Calculated properties

According to r2SCAN+rVV10 with HSE06 band edges, R-3 MgTiO3(0001) on R-3 NiTiO3(0001) has a valence-band edge of MgTiO3 above that of NiTiO3 of -1.14 eV and a conduction-band edge of MgTiO3 above that of NiTiO3 of -0.0442 eV.
At the r2SCAN+rVV10 with HSE06 band edges level, cubic Cu3NbSe4(110)/orthorhombic AlGaN2(100) [wurtzite (11-20)] shows a valence-band edge of Cu3NbSe4 above that of AlGaN2 of 1.31 eV and a conduction-band edge of Cu3NbSe4 above that of AlGaN2 of -0.93 eV.
At the r2SCAN+rVV10 with HSE06 band edges level, tetragonal ZnGeP2(110)/monoclinic ZrSe3(001) shows a valence-band edge of ZnGeP2 above that of ZrSe3 of 0.368 eV and a conduction-band edge of ZnGeP2 above that of ZrSe3 of 1.29 eV.
According to r2SCAN+rVV10 with HSE06 band edges, hexagonal AlN(10-10)/orthorhombic LaYO3(110) has a valence-band edge of AlN above that of LaYO3 of 0.60 eV and a conduction-band edge of AlN above that of LaYO3 of -0.11 eV.
At the r2SCAN+rVV10 with HSE06 band edges level, orthorhombic MoO3(100)/cubic ZnGa2O4(100) shows a valence-band edge of MoO3 above that of ZnGa2O4 of -0.163 eV and a conduction-band edge of MoO3 above that of ZnGa2O4 of -1.38 eV.
At the r2SCAN+rVV10 with HSE06 band edges level, tetragonal ThOTe(001)/tetragonal SnO2(110) shows a valence-band edge of ThOTe above that of SnO2 of 2.86 eV and a conduction-band edge of ThOTe above that of SnO2 of 0.551 eV.
At the r2SCAN+rVV10 with HSE06 band edges level, I4mm Pb2ZrTiO6(110) [perovskite (100)] on Pm-3m PbTiO3(110) shows a valence-band edge of Pb2ZrTiO6 above that of PbTiO3 of 0.559 eV.
According to r2SCAN+rVV10 with HSE06 band edges, tetragonal Ca3BN3(110)/wurtzite-derived Zn2PN3(100) has a valence-band edge of Ca3BN3 above that of Zn2PN3 of 1.17 eV and a conduction-band edge of Ca3BN3 above that of Zn2PN3 of -1.75 eV.
At the r2SCAN+rVV10 with HSE06 band edges level, orthorhombic ThSe2(001)/hexagonal SrCuAs(11-20) shows a valence-band edge of ThSe2 above that of SrCuAs of -1.04 eV and a conduction-band edge of ThSe2 above that of SrCuAs of -0.52 eV.
According to r2SCAN+rVV10 with HSE06 band edges, cubic GeTe(111)/α-Zn2SiO4(21-31) has a valence-band edge of GeTe above that of Zn2SiO4 of 3.49 eV and a conduction-band edge of GeTe above that of Zn2SiO4 of -1.07 eV.
At the r2SCAN+rVV10 with HSE06 band edges level, cubic MgS(100)/trigonal Ag2BaS2(0001) shows a valence-band edge of MgS above that of Ag2BaS2 of -0.703 eV and a conduction-band edge of MgS above that of Ag2BaS2 of 1.14 eV.
According to r2SCAN+rVV10 with HSE06 band edges, F-43m InP(110) on F-43m InAs(110) has a valence-band edge of InP above that of InAs of -0.451 eV and a conduction-band edge of InP above that of InAs of 0.640 eV. When the interface of InP with InAs is measured, the conduction band offset is 0.5 eV (InP's edge is the higher).
According to r2SCAN+rVV10 with HSE06 band edges, B1 MgO(100)/orthorhombic MoO3(100) has a valence-band edge of MgO above that of MoO3 of 1.91 eV and a conduction-band edge of MgO above that of MoO3 of 5.40 eV.
At the r2SCAN+rVV10 with HSE06 band edges level, P63/mmc MoS2(0001) on P63/mmc AgAlO2(10-10) shows a valence-band edge of MoS2 above that of AgAlO2 of 0.86 eV and a conduction-band edge of MoS2 above that of AgAlO2 of -0.57 eV.
According to r2SCAN+rVV10 with HSE06 band edges, orthorhombic PdF4(010)/hexagonal BeO(10-10) has a valence-band edge of PdF4 above that of BeO of -0.740 eV and a conduction-band edge of PdF4 above that of BeO of -7.38 eV.
At the r2SCAN+rVV10 with HSE06 band edges level, Cmce LaOS(110) on P-3m1 La2O3(01-11) shows a valence-band edge of LaOS above that of La2O3 of 2.03 eV and a conduction-band edge of LaOS above that of La2O3 of -0.73 eV.
At the r2SCAN+rVV10 with HSE06 band edges level, tetragonal MnF2(100)/orthorhombic Ca3SiO(001) shows a valence-band edge of MnF2 above that of Ca3SiO of -3.15 eV and a conduction-band edge of MnF2 above that of Ca3SiO of 1.11 eV.
At the r2SCAN+rVV10 level, P-4m2 HgCdTe2(112) [zincblende (110)] on P-4m2 InGaSb2(112) [zincblende (110)], fit 4 (remark: not checked against measurements) shows a valence-band edge of HgCdTe2 above that of InGaSb2 of -0.40 eV and a conduction-band edge of HgCdTe2 above that of InGaSb2 of -0.21 eV.
According to r2SCAN+rVV10 with HSE06 band edges, P21/m ZrSe3(001) on P42/nmc ZrO2(100), fit 2 has a valence-band edge of ZrSe3 above that of ZrO2 of 0.852 eV and a conduction-band edge of ZrSe3 above that of ZrO2 of -3.89 eV.
At the r2SCAN+rVV10 with HSE06 band edges level, cubic AlP(110)/cubic ZnS(110) shows a valence-band edge of AlP above that of ZnS of 0.725 eV and a conduction-band edge of AlP above that of ZnS of -0.414 eV.
At the r2SCAN+rVV10 with HSE06 band edges level, Fm-3m LiBr(110) on Pnnm RuSb2(110) shows a valence-band edge of LiBr above that of RuSb2 of -2.43 eV and a conduction-band edge of LiBr above that of RuSb2 of 3.18 eV.
According to r2SCAN+rVV10 with HSE06 band edges, monoclinic In2Ge2O7(110)/orthorhombic InPO4(112) has a valence-band edge of In2Ge2O7 above that of InPO4 of -0.21 eV and a conduction-band edge of In2Ge2O7 above that of InPO4 of -0.86 eV.
At the r2SCAN+rVV10 level, F-43m GaAs(110) on I-42d CuGaSe2(110) shows a valence-band edge of GaAs above that of CuGaSe2 of -0.06 eV.
At the r2SCAN+rVV10 with HSE06 band edges level, P63/mmc K3Bi(10-10) on P3121 Te(10-10) shows a valence-band edge of K3Bi above that of Te of 0.35 eV.
At the r2SCAN+rVV10 with HSE06 band edges level, R-3c Al2O3(01-12) on C2/c Ta2O5(110) shows a valence-band edge of Al2O3 above that of Ta2O5 of -1.05 eV and a conduction-band edge of Al2O3 above that of Ta2O5 of 2.46 eV.
At the r2SCAN+rVV10 with HSE06 band edges level, hexagonal Sr3GaN3(0001)/cubic GaP(111)B shows a valence-band edge of Sr3GaN3 above that of GaP of -0.67 eV and a conduction-band edge of Sr3GaN3 above that of GaP of -1.47 eV.
At the r2SCAN+rVV10 with HSE06 band edges level, cubic C(111)/hexagonal SrAgP(0001) shows a valence-band edge of C above that of SrAgP of -1.65 eV and a conduction-band edge of C above that of SrAgP of 2.71 eV.
According to r2SCAN+rVV10 with HSE06 band edges, cubic InP(110)/monoclinic Ba3As14(010), coincidence cell 2 has a valence-band edge of InP above that of Ba3As14 of 0.488 eV and a conduction-band edge of InP above that of Ba3As14 of 0.111 eV.
According to r2SCAN+rVV10 with HSE06 band edges, orthorhombic Ag2SiO3(011)/cubic C(110) has a valence-band edge of Ag2SiO3 above that of C of -0.06 eV and a conduction-band edge of Ag2SiO3 above that of C of -3.35 eV.
At the r2SCAN+rVV10 with HSE06 band edges level, rhombohedral Ga2O3(0001)/rhombohedral Bi2GeTe4(0001) shows a valence-band edge of Ga2O3 above that of Bi2GeTe4 of -2.16 eV.
According to r2SCAN+rVV10 with HSE06 band edges, rhombohedral MgPSe3(0001)/tetragonal CdZnTe2(100) [zincblende (110)] has a valence-band edge of MgPSe3 above that of CdZnTe2 of -1.36 eV and a conduction-band edge of MgPSe3 above that of CdZnTe2 of 0.108 eV.
At the r2SCAN+rVV10 with HSE06 band edges level, tetragonal SnO2(110)/orthorhombic Pb3O4(100) shows a valence-band edge of SnO2 above that of Pb3O4 of -1.57 eV and a conduction-band edge of SnO2 above that of Pb3O4 of -0.459 eV.